AgCaLaTe3 in P21/m, no. 11 / r2SCAN+rVV10 / atomic volume 32 Å³/atom